{"formula": "MnPtP", "sg": "P4/nmm, no. 129", "xc": "WC", "V/N [A^3/atom]": 13.7}
{"formula": "cubic K (100)/monoclinic AlGa3N4 (010) [wurtzite (11-20)] interface", "xc": "r2SCAN+rVV10", "minimum distance across the interface d_min [Å]": 2.58, "interface dipole barrier [eV]": -1.80}
{"formula": "Ti8MoSi2", "sg": "C2/m, no. 12", "xc": "r2SCAN", "unscreened intraband plasma energy [eV]": 2.36, "smallest eigenvalue of the unscreened plasma frequency tensor [eV]": 2.04, "energy of the lowest-lying plasmon [eV]": 17.42, "solar absorptance of an opaque sample [%]": 41, "fraction of daylight transmitted by a 10-nm-thick film [%]": 21, "bandwidth of hyperbolic dispersion [eV]": 0.00}
{"formula": "Mg2Ni3Si Laves phase", "xc": "r2SCAN", "enthalpy of formation [eV per atom]": -0.44}
{"formula": "YbRu2Ge2", "sg": "I4/mmm", "xc": "HSE06", "near-Fermi-level density of states (DOS, window half-width ≈ 0.4 eV) [states/eV per atom]": 0.452}
{"formula": "BaYGe4N7", "sg": "P6_3mc, no. 186", "xc": "r2SCAN", "maximum thickness-shear electromechanical coupling coefficient k² [%]": 0.4, "maximum e31,f [C m⁻²]": 0.31, "largest energy harvesting figure of merit e31,f²/ε [GPa]": 0.74}
{"formula": "MnNiSi4", "sg": "P4/mmm, no. 123", "xc": "PBEsol", "remark": "doubtful", "near-Fermi-level density of states (DOS, window half-width ≈ 0.2 eV) [states/eV per atom]": 0.496}
{"formula": "KInPuCl5", "sg": "P-1", "xc": "HSE06", "computed band gap [eV]": 3.28}
{"formula": "AgCrF6", "sg": "P-1, no. 2", "xc": "r2SCAN+U", "frequency of the most intense infrared-active mode [cm⁻¹]": 543, "maximum IR mode intensity [km/mol per formula unit]": 1101, "total integrated infrared absorption intensity per unit volume [km/mol per Å³]": 30.97, "strength of the most intense infrared absorption line normalised to the summed strength of all lines [%]": 34, "ω_max(Γ) without LO-TO splitting [cm⁻¹]": 640}
{"formula": "YGeTaO6", "sg": "P-31m, no. 162", "xc": "r2SCAN", "enthalpy of formation [eV per atom]": -2.94}
{"formula": "NiRuF6", "sg": "R-3", "xc": "r2SCAN+U", "magnetic moment per atom [μB/atom]": 0.00}
{"formula": "cubic Au (111) on top of cubic Mg2GeO4 (111)", "xc": "r2SCAN+rVV10 with HSE06 band edges", "remark": "this method failed a lab check: a barrier's change between two metals on one substrate", "n-type barrier height [eV]": 0.905, "p-type barrier height [eV]": 4.34}